First-principles data

With r²SCAN, we obtain for ordered Ge0.75Si0.25 (space group P3m1) a cell volume V of 88.06 Å³, a number of atoms in the cell of 4 and a volume per atom of 22.02 Å³.
With r²SCAN+rVV10, we obtain for Li2Sn3Br8 (space group C2/m) a cell volume V of 817.4 Å³ and a number of formula units Z of 2.